Simulation summary

- AgTa$_{4}$ (I4/m): SevenNet-l3i5 (machine-learned potential) (remark: doubtful: it relaxed to a cell whose proportions differ from the given one's by over 8%) volume of the conventional unit cell (Z = 2) 183.6 Å³, volume per atom 18.36 Å³
- GaZnF$_{3}$ (R-3c): r²SCAN volume of the conventional unit cell (hexagonal axes) 397.2 Å³, number of atoms in the cell 30
- AgY$_{2}$Mg (Fm-3m): OFR2 volume of the conventional unit cell 398.2 Å³, number of formula units Z 4
- ordered In$_{0.25}$Ga$_{0.75}$As$_{0.75}$Sb$_{0.25}$ (P3m1): r2SCAN+SOC volume of the conventional unit cell 205.7 Å³, number of atoms in the cell 8
- Ca$_{2}$PF (Pmmn): PBEsol+D3 volume of the conventional unit cell (8 atoms) 162.9 Å³, volume per atom 20.36 Å³
- orthorhombic GeS: SCAN volume of the conventional unit cell 173.6 Å³, number of atoms in the cell 8
- NpCe$_{2}$Li$_{3}$S$_{6}$ (C2/m): r²SCAN volume of the conventional unit cell 535.4 Å³, number of formula units Z 2
- Bi2Mn2O3Se2 (I4/mmm): HSE06 volume of the conventional unit cell 309.2 Å³, number of atoms in the cell 18
- RbLiEu2F6 (P4/nmm): PBE volume of the conventional unit cell 329.0 Å³, number of atoms in the cell 20, volume per atom 16.45 Å³
- HfRh$_{2}$S$_{6}$ (P-31m): r2SCAN+D4 volume of the conventional unit cell (9 atoms) 168.0 Å³
- MnZrAs (P4/nmm): r²SCAN volume of the conventional unit cell 97.44 Å³, number of formula units Z 2
- AuAg5Sn6 (P-3m1): r²SCAN volume of the conventional unit cell (12 atoms) 277.1 Å³, volume per atom 23.09 Å³
- CrY$_{3}$C$_{3}$ (Cmcm): r²SCAN volume of the conventional unit cell 455.3 Å³, number of formula units Z 4
- Co$_{2}$TaHf (Fm-3m): r²SCAN volume of the conventional unit cell 241.9 Å³, number of atoms in the cell 16
- Ga$_{4}$CuCo$_{3}$ (Im-3m): r2SCAN+rVV10 volume of the conventional unit cell 190.4 Å³, number of formula units Z 2
- ScIn4GaN6 (C2/m): r²SCAN volume of the conventional unit cell (24 atoms) 285.6 Å³
- beta-RbSiH$_{3}$: r2SCAN+D3(BJ) volume of the conventional unit cell 176.1 Å³, number of atoms in the cell 10
- FeHoI (R-3m): r2SCAN+rVV10 volume of the conventional unit cell (hexagonal axes) 467.1 Å³, number of atoms in the cell 18
- Li2SrSiO4 (I-42m): r²SCAN volume of the conventional unit cell 177.8 Å³, number of atoms in the cell 16, volume per atom 11.11 Å³
- ZnSrBa$_{2}$ (P4mm): r²SCAN volume of the conventional unit cell (Z = 1) 186.4 Å³
- Be$_{17}$Nb$_{2}$ (C2/m): r²SCAN volume of the conventional unit cell 340.5 Å³, number of formula units Z 2, volume per atom 8.960 Å³
- SnZrBa$_{2}$O$_{6}$ (P4/mmm): rigid-ion Morse (force field) volume of the conventional unit cell (Z = 1) 144.3 Å³
- InGaAl2O6 (R3): PBEsol volume of the conventional unit cell (hexagonal axes) 294.6 Å³, number of formula units Z 3
- RuSr$_{2}$H$_{5}$ (I4mm): r²SCAN volume of the conventional unit cell (Z = 2) 219.5 Å³